Task: estimate the SCAN result for trigonal KMnVF6 (space group P312) (remark: another spin order may be lower).
Answer: net moment 7.00 μB per formula unit

Q: What does DFT (r2SCAN) give for Ac2MnMoO6 (space group P21/c)?
A: The net moment is 3.0 μB per formula unit.

Task: estimate the DFT (r2SCAN) result for YZrFeAl3 (space group R3m) (remark: another spin order may be lower).
Answer: net moment 1.43 μB per formula unit

Q: What does DFT (r2SCAN) give for orthorhombic SrCu3Al5 (space group Cmcm)?
A: The net moment is 0.00 μB per formula unit.

Q: What does BEEF-vdW give for tetragonal Mn2RhAuSb2 (space group P-4m2) (remark: another spin order may be lower)?
A: The net moment is 8.22 μB per formula unit.

Q: What does DFT (PBEsol) give for cubic CrFe2Ga (space group F-43m) (remark: doubtful)?
A: The net moment is 2.40 μB per formula unit.

Q: What does HSEsol give for TlIn16Se7S16 (space group Pmm2)?
A: The net moment is 0.00 μB per formula unit.

Task: estimate the DFT (r2SCAN) result for tetragonal TiMn2Rh4Ge (space group P4/nmm).
Answer: net moment 9.94 μB per formula unit

Task: estimate the DFT (r2SCAN) result for monoclinic Sc3CoGe3 (space group C2/m).
Answer: net moment 0.00 μB per formula unit

Task: estimate the r2SCAN0 result for trigonal RbBe2F5 (space group P321).
Answer: net moment 0.00 μB per formula unit

Q: What does DFT (r2SCAN) give for tetragonal Co2MnSi (space group P4/mmm)?
A: The net moment is 5.0 μB per formula unit.

Q: What does r2SCAN+rVV10 give for trigonal MnNiSbSe (space group P3m1)?
A: The net moment is 0.00 μB per formula unit.

Task: estimate the DFT (r2SCAN) result for hexagonal CaS (space group P6_3/mmc).
Answer: net moment 0.00 μB per formula unit

Q: What does DFT (r2SCAN) give for monoclinic Gd4PdO7 (space group C2/m) (remark: the magnetic order is undecided)?
A: The net moment is 0.00 μB per formula unit.

Task: estimate the DFT (r2SCAN) result for orthorhombic AlTh2GeTe2 (space group Immm).
Answer: net moment 0.00 μB per formula unit

Task: estimate the DFT (r2SCAN) result for tetragonal GaF (space group P4/nmm).
Answer: net moment 0.00 μB per formula unit

Task: estimate the DFT (PBE) result for trigonal Ti2Ta6O11 (space group P-3m1).
Answer: net moment 0.00 μB per formula unit

Q: What does hybrid DFT (HSE06) give for EuNi4Sb2 (space group P42/mnm) (remark: another spin order may be lower)?
A: The net moment is 9.60 μB per formula unit.

Task: estimate the DFT (r2SCAN) result for Co3RuS8 (space group R-3).
Answer: net moment 3.0 μB per formula unit

Q: What does r2SCAN+rVV10 give for Li2LuScTe4 (space group P-3m1)?
A: The net moment is 0.00 μB per formula unit.

Task: estimate the DFT (r2SCAN) result for tetragonal NiTa2N2 (space group I4/mmm).
Answer: net moment 0.00 μB per formula unit

Task: estimate the DFT (PBE) result for hexagonal Dy3Pt5Al (space group P-62m) (remark: 4f moments left out).
Answer: net moment 0.00 μB per formula unit

Task: estimate the DFT (r2SCAN) result for triclinic La5MnOs3O16 (space group P-1) (remark: other calculations of this phase find no net moment).
Answer: net moment 1.93 μB per formula unit

Task: estimate the r2SCAN+rVV10 result for Heusler Co2NbAl (space group Fm-3m).
Answer: net moment 2.0 μB per formula unit